At the DFT-r2SCAN level, Sc<sub>8</sub>P<sub>3</sub>OS<sub>3</sub> (R-3m) shows a distance to the convex hull of 100 meV/atom, an atomisation energy per atom of 5.51 eV/atom, a total density of states (TDOS) at E<sub>F</sub> of 0.41 per eV per atom, a bare linear specific-heat coefficient γ<sub>b</sub> of 14.4 mJ/(mol K²) and a volumetric mass density of 3.42 g/cm^3.

According to DFT-r2SCAN, Pd<sub>3</sub>Zn<sub>2</sub>In (P4/mmm) has a distance to the convex hull of 22 meV/atom, an atomisation energy per atom of 3.51 eV/atom, a total density of states (TDOS) at E<sub>F</sub> of 0.36 per eV per atom, a bare linear specific-heat coefficient γ<sub>b</sub> of 5.04 mJ/(mol K²) and a volumetric mass density of 10.36 g/cm^3.

At the DFT-r2SCAN level, Ca2Pd4AuAs3 (P-4m2) shows a distance to the convex hull of 93 meV/atom, an atomisation energy per atom of 3.96 eV/atom, a total density of states (TDOS) at E<sub>F</sub> of 0.59 per eV per atom, a bare linear specific-heat coefficient γ<sub>b</sub> of 13.9 mJ/(mol K²), a volumetric mass density of 8.01 g/cm^3 and a ΔH<sub>f</sub> (incl. SOC) of -0.702 eV/atom.

According to r2SCAN+rVV10, Tl<sub>3</sub>CeNp<sub>3</sub>S<sub>8</sub> (R-3m) has a distance to the convex hull of 50 meV/atom, an atomisation energy per atom of 4.98 eV/atom, a total density of states (TDOS) at E<sub>F</sub> of 0.55 per eV per atom, a bare linear specific-heat coefficient γ<sub>b</sub> of 19.5 mJ/(mol K²), a volumetric mass density of 6.68 g/cm^3 and a ΔH<sub>f</sub> (incl. SOC) of -1.512 eV/atom.

At the DFT-r2SCAN level, SrIn2Ga2 (I4/mmm) shows a distance to the convex hull of 57 meV/atom, an atomisation energy per atom of 2.84 eV/atom, a total density of states (TDOS) at E<sub>F</sub> of 0.27 per eV per atom, a bare linear specific-heat coefficient γ<sub>b</sub> of 3.15 mJ/(mol K²) and a volumetric mass density of 5.95 g/cm^3.

According to DFT-r2SCAN, Ba<sub>3</sub>MgPt<sub>2</sub>O<sub>9</sub> (P-3m1) has an entropy of lattice vibrations at 50 K of 28 J/(mol K), an entropy of lattice vibrations at 100 K of 108 J/(mol K), an entropy of lattice vibrations at 200 K of 256 J/(mol K), an entropy of lattice vibrations at 298 K of 374 J/(mol K), an entropy of lattice vibrations at 600 K of 609 J/(mol K) and an entropy of lattice vibrations at 1000 K of 795 J/(mol K).

According to DFT-r2SCAN, K2SrIn7 (Cmcm) has a distance to the convex hull of 0.0 meV/atom, an atomisation energy per atom of 2.41 eV/atom, a total density of states (TDOS) at E<sub>F</sub> of 0.24 per eV per atom, a bare linear specific-heat coefficient γ<sub>b</sub> of 5.7 mJ/(mol K²) and a volumetric mass density of 5.33 g/cm^3.

At the DFT-r2SCAN level, YSc<sub>2</sub>Al (P4/mmm) shows a distance to the convex hull of 65 meV/atom, an atomisation energy per atom of 4.16 eV/atom, a total density of states (TDOS) at E<sub>F</sub> of 0.75 per eV per atom, a bare linear specific-heat coefficient γ<sub>b</sub> of 7.04 mJ/(mol K²) and a volumetric mass density of 3.60 g/cm^3.

At the r2SCAN+rVV10 level, La4OsRhCl2 (P2/m) shows a distance to the convex hull of 0.0 meV/atom, an atomisation energy per atom of 5.53 eV/atom, a total density of states (TDOS) at E<sub>F</sub> of 0.40 per eV per atom, a bare linear specific-heat coefficient γ<sub>b</sub> of 7.44 mJ/(mol K²), a volumetric mass density of 6.91 g/cm^3 and a ΔH<sub>f</sub> (incl. SOC) of -1.266 eV/atom.

At the PET-MAD, harmonic, at constant volume, on a structure that the potential relaxed and DFT didn't level, Hf<sub>4</sub>S<sub>5</sub> (Cm) shows a constant-volume heat capacity C<sub>V</sub> at 298 K (MLIP, harmonic approximation) of 200.7 J/(mol K).

According to r2SCAN+rVV10, Zn(H<sub>2</sub>PO<sub>4</sub>)<sub>2</sub>·2H<sub>2</sub>O (P2<sub>1</sub>/c) has an isochoric molar heat capacity at 50 K of 46 J/(mol K), an isochoric molar heat capacity at 100 K of 107 J/(mol K), an isochoric molar heat capacity at 200 K of 193 J/(mol K), an isochoric molar heat capacity at 298 K of 256 J/(mol K), an isochoric molar heat capacity at 600 K of 372 J/(mol K) and an isochoric molar heat capacity at 1000 K of 435 J/(mol K).

According to PBEsol+DMFT, Hf<sub>2</sub>VS<sub>4</sub>Se<sub>2</sub> (P3m1) (on the lattice of Mo2VS4Se2) has a Sommerfeld coefficient of 13.725 mJ/(mol K²).

At the DFT-r2SCAN level, Pd<sub>8</sub>GeSb<sub>2</sub> (Immm) shows a distance to the convex hull of 59 meV/atom, an atomisation energy per atom of 4.19 eV/atom, a total density of states (TDOS) at E<sub>F</sub> of 0.32 per eV per atom, a bare linear specific-heat coefficient γ<sub>b</sub> of 8.4 mJ/(mol K²), a volumetric mass density of 10.68 g/cm^3 and a ΔH<sub>f</sub> (incl. SOC) of -0.390 eV/atom.

According to r2SCAN+rVV10, Ba<sub>3</sub>YSe<sub>4</sub> (Cmmm) has a distance to the convex hull of 47 meV/atom, an atomisation energy per atom of 4.99 eV/atom, a total density of states (TDOS) at E<sub>F</sub> of 0.26 per eV per atom, a bare linear specific-heat coefficient γ<sub>b</sub> of 4.96 mJ/(mol K²) and a volumetric mass density of 5.28 g/cm^3.

According to PBEsol+DMFT, Pt<sub>2</sub>Pd<sub>2</sub>Ni<sub>5</sub> (C2/m) has a Sommerfeld coefficient of 98.10 mJ/(mol K²).

At the DFT-r2SCAN level, CuPt<sub>3</sub> (Pmmm) shows a lowest zone-center optical phonon frequency (negative if imaginary) of 66.08 cm-1, a directionally averaged linear coefficient of thermal expansion (CTE) at 300 K of 10.13 ×10⁻⁶ K⁻¹, a macroscopic Grüneisen parameter at 300 K of 2.569, a C<sub>p</sub> at 300 K of 102.04 J/(mol K) and an entropy S at T = 298.15 K of 160.16 J/(mol K).

According to PBEsol+DMFT, a (0001) slab of IrCo (R-3m) (8.3 Å film) has a Sommerfeld coefficient of 18.922 mJ/(mol K²).

According to DFT-r2SCAN, K<sub>2</sub>SbB<sub>3</sub>O<sub>8</sub> (P2<sub>1</sub>/c) has an isochoric molar heat capacity at 50 K of 39 J/(mol K), an isochoric molar heat capacity at 100 K of 95 J/(mol K), an isochoric molar heat capacity at 200 K of 169 J/(mol K), an isochoric molar heat capacity at 298 K of 218 J/(mol K), an isochoric molar heat capacity at 600 K of 295 J/(mol K) and an isochoric molar heat capacity at 1000 K of 326 J/(mol K).

According to DFT-r2SCAN, L10-ordered MnGa has an entropy of lattice vibrations at 50 K of 4.2 J/(mol K), an entropy of lattice vibrations at 100 K of 19.0 J/(mol K), an entropy of lattice vibrations at 200 K of 45.6 J/(mol K), an entropy of lattice vibrations at 298 K of 63.8 J/(mol K), an entropy of lattice vibrations at 600 K of 97.6 J/(mol K) and an entropy of lattice vibrations at 1000 K of 122.8 J/(mol K).

At the PBEsol+DMFT level, WMo<sub>3</sub> (Fm-3m) (at 5 GPa) shows a Sommerfeld coefficient of 6.592 mJ/(mol K²).

At the DFT-r2SCAN level, Sc2PtAg (Fm-3m) shows a distance to the convex hull of 16 meV/atom, an atomisation energy per atom of 4.97 eV/atom, a total density of states (TDOS) at E<sub>F</sub> of 0.62 per eV per atom, a bare linear specific-heat coefficient γ<sub>b</sub> of 5.88 mJ/(mol K²), a volumetric mass density of 8.78 g/cm^3 and a ΔH<sub>f</sub> (incl. SOC) of -0.812 eV/atom.

According to DFT-r2SCAN, BaSrSi (Pnma) has an isochoric molar heat capacity at 50 K of 37.2 J/(mol K), an isochoric molar heat capacity at 100 K of 58.8 J/(mol K), an isochoric molar heat capacity at 200 K of 69.9 J/(mol K), an isochoric molar heat capacity at 298 K of 72.6 J/(mol K), an isochoric molar heat capacity at 600 K of 74.1 J/(mol K) and an isochoric molar heat capacity at 1000 K of 74.7 J/(mol K).

At the DFT-r2SCAN level, Ba<sub>3</sub>Zn<sub>2</sub>Sn<sub>7</sub> (Cmmm) shows a distance to the convex hull of 95 meV/atom, an atomisation energy per atom of 3.10 eV/atom, a total density of states (TDOS) at E<sub>F</sub> of 0.36 per eV per atom, a bare linear specific-heat coefficient γ<sub>b</sub> of 10.1 mJ/(mol K²), a volumetric mass density of 6.38 g/cm^3 and a ΔH<sub>f</sub> (incl. SOC) of -0.450 eV/atom.

At the DFT-r2SCAN level, Ti<sub>4</sub>RhAu (P4/mmm) shows a distance to the convex hull of 30 meV/atom, an atomisation energy per atom of 5.11 eV/atom, a total density of states (TDOS) at E<sub>F</sub> of 0.49 per eV per atom, a bare linear specific-heat coefficient γ<sub>b</sub> of 6.96 mJ/(mol K²), a volumetric mass density of 8.43 g/cm^3 and a ΔH<sub>f</sub> (incl. SOC) of -0.523 eV/atom.

According to r2SCAN+rVV10, TlBiS2 (R-3m) has an isochoric molar heat capacity at 50 K of 50.0 J/(mol K), an isochoric molar heat capacity at 100 K of 76.4 J/(mol K), an isochoric molar heat capacity at 200 K of 92.4 J/(mol K), an isochoric molar heat capacity at 298 K of 96.4 J/(mol K), an isochoric molar heat capacity at 600 K of 98.8 J/(mol K) and an isochoric molar heat capacity at 1000 K of 99.6 J/(mol K).

According to r2SCAN+rVV10, Ca5Te4S (Immm) has an entropy of lattice vibrations at 50 K of 49 J/(mol K), an entropy of lattice vibrations at 100 K of 144 J/(mol K), an entropy of lattice vibrations at 200 K of 288 J/(mol K), an entropy of lattice vibrations at 298 K of 382 J/(mol K), an entropy of lattice vibrations at 600 K of 552 J/(mol K) and an entropy of lattice vibrations at 1000 K of 679 J/(mol K).

According to DFT-r2SCAN, chalcopyrite InGaP<sub>2</sub> has an isochoric molar heat capacity at 50 K of 23.6 J/(mol K), an isochoric molar heat capacity at 100 K of 48.4 J/(mol K), an isochoric molar heat capacity at 200 K of 78.0 J/(mol K), an isochoric molar heat capacity at 298 K of 88.4 J/(mol K), an isochoric molar heat capacity at 600 K of 96.8 J/(mol K) and an isochoric molar heat capacity at 1000 K of 98.8 J/(mol K).

According to DFT-r2SCAN, Tm<sub>2</sub>O<sub>2</sub>(CN<sub>2</sub>) (P-3m1) has an entropy of lattice vibrations at 50 K of 9.8 J/(mol K), an entropy of lattice vibrations at 100 K of 35.7 J/(mol K), an entropy of lattice vibrations at 200 K of 90.3 J/(mol K), an entropy of lattice vibrations at 298 K of 136.5 J/(mol K), an entropy of lattice vibrations at 600 K of 234.5 J/(mol K) and an entropy of lattice vibrations at 1000 K of 315.7 J/(mol K).

At the DFT-r2SCAN level, IrPtCuAl (F-43m) shows a distance to the convex hull of 71 meV/atom, an atomisation energy per atom of 5.65 eV/atom, a total density of states (TDOS) at E<sub>F</sub> of 0.33 per eV per atom, a bare linear specific-heat coefficient γ<sub>b</sub> of 3.08 mJ/(mol K²), a volumetric mass density of 14.8 g/cm^3 and a ΔH<sub>f</sub> (incl. SOC) of -0.555 eV/atom.

At the PBEsol+DMFT level, WNiCoCu (F-43m) (on the lattice of WRhCoCu) shows a Sommerfeld coefficient of 21.820 mJ/(mol K²).

According to DFT-r2SCAN, ScTi2AuN (P4/mmm) has a distance to the convex hull of 35 meV/atom, an atomisation energy per atom of 5.51 eV/atom, a total density of states (TDOS) at E<sub>F</sub> of 0.28 per eV per atom, a bare linear specific-heat coefficient γ<sub>b</sub> of 3.35 mJ/(mol K²), a volumetric mass density of 7.88 g/cm^3 and a ΔH<sub>f</sub> (incl. SOC) of -1.205 eV/atom.

At the r2SCAN+rVV10 level, Bi<sub>2</sub>InS<sub>4</sub> (Pbam) shows a distance to the convex hull of 115 meV/atom, an atomisation energy per atom of 3.30 eV/atom, a total density of states (TDOS) at E<sub>F</sub> of 0.41 per eV per atom, a bare linear specific-heat coefficient γ<sub>b</sub> of 6.86 mJ/(mol K²), a volumetric mass density of 6.51 g/cm^3 and a ΔH<sub>f</sub> (incl. SOC) of -0.393 eV/atom.